DFT results

When cubic perovskite BaMoO3 (Pm-3m) is calculated with GGA-PBE, the average volume per atom is 13 Å3/atom.